When monoclinic FeAsP (P2/m) is calculated with r2SCAN meta-GGA, the magnetic moment is 0.00 Bohr magnetons per atom. When orthorhombic RaNiO2 (Cmcm) is calculated with r2SCAN+U, the magnetic moment is 0.00 Bohr magnetons per atom. When AlSbI5 (C2) is calculated with r2SCAN+rVV10, the magnetic moment is 0.00 Bohr magnetons per atom. When orthorhombic Cd2SbO2(PO4) (Cmc21) is calculated with HSE06 hybrid DFT, the magnetic moment is 0.00 Bohr magnetons per atom. We ran r2SCAN meta-GGA on monoclinic NaLuW2O8 (P2) and found that its magnetic moment is 0.00 Bohr magnetons per atom. We ran r2SCAN meta-GGA on trigonal K2SnF6 (P-3m1) and found that its magnetic moment is 0.00 Bohr magnetons per atom. We ran r2SCAN meta-GGA on tetragonal KIr2P2 (I4/mmm) and found that its magnetic moment is 0.00 Bohr magnetons per atom. When monoclinic Mg(HSO4)2·H2O (C2/c) is calculated with r2SCAN+rVV10, the magnetic moment is 0.00 Bohr magnetons per atom. We ran r2SCANh on Sr2HfTiO6 (C2/m) and found that its magnetic moment is 0.00 Bohr magnetons per atom. When cubic Pd2InTe (Fm-3m) is calculated with r2SCAN+rVV10, the magnetic moment is 0.00 Bohr magnetons per atom. When orthorhombic K2SrO2 (Ibam) is calculated with HSE06 hybrid DFT, the magnetic moment is 0.00 Bohr magnetons per atom. We ran r2SCAN+rVV10 on NaZnAuS2 (Pccm) and found that its magnetic moment is 0.00 Bohr magnetons per atom. When LiCaAu2 (Fm-3m) is calculated with r2SCAN meta-GGA, the magnetic moment is 0.00 Bohr magnetons per atom. When Mn2VO6 (P42/mnm) is calculated with B3LYP, the magnetic moment is 0.00 Bohr magnetons per atom. We ran DFT (PBE) on B2 ScPd and found that its magnetic moment is 0.00 Bohr magnetons per atom. We ran r2SCAN+rVV10 on rhombohedral PbHgSb2Te4 (R-3m) and found that its magnetic moment is 0.00 Bohr magnetons per atom. We ran vdW-DF3-opt2 on tetragonal Ta2Se (P4/nmm) and found that its magnetic moment is 0.00 Bohr magnetons per atom. We ran r2SCAN+D4 on beta-BiI (C2/m) and found that its magnetic moment is 0.00 Bohr magnetons per atom. We ran WC on monoclinic Bi2FeAlO6 (C2/m) (remark: doubtful) and found that its magnetic moment is 0.25 Bohr magnetons per atom. When OsOF4 (P212121) is calculated with r2SCAN+rVV10, the magnetic moment is 0.00 Bohr magnetons per atom. When Na5BaHg2 (P4/mmm) is calculated with r2SCAN+rVV10, the magnetic moment is 0.00 Bohr magnetons per atom. We ran r2SCAN meta-GGA on trigonal Na3ScBr6 (P-31c) and found that its magnetic moment is 0.00 Bohr magnetons per atom. We ran r2SCAN meta-GGA on orthorhombic SrPtCd2 (Cmcm) and found that its magnetic moment is 0.00 Bohr magnetons per atom. When monoclinic AuSbSe (Cm) is calculated with r2SCAN+D4, the magnetic moment is 0.00 Bohr magnetons per atom. We ran r2SCAN+U on CsMn2F6 (I-4m2) and found that its magnetic moment is 0.00 Bohr magnetons per atom. We ran r2SCAN meta-GGA on tetragonal Pb2SbTe (P4/mmm) and found that its magnetic moment is 0.00 Bohr magnetons per atom. When Li2BaSiSe4 (I-42m) is calculated with r2SCAN+rVV10, the magnetic moment is 0.00 Bohr magnetons per atom. When cubic SrAu4Tl (F-43m) is calculated with r2SCAN meta-GGA, the magnetic moment is 0.00 Bohr magnetons per atom. When BeAl3ZrO3(BO3)3 (R32) is calculated with r2SCAN meta-GGA, the magnetic moment is 0.00 Bohr magnetons per atom. We ran r2SCAN meta-GGA on monoclinic Sr2VN3 (C2/c) and found that its magnetic moment is 0.00 Bohr magnetons per atom. When cubic AgGa2 (Fm-3m) is calculated with r2SCAN meta-GGA, the magnetic moment is 0.00 Bohr magnetons per atom. We ran HSE06 hybrid DFT on tetragonal La2HfO4Cl2 (I4/mmm) and found that its magnetic moment is 0.00 Bohr magnetons per atom.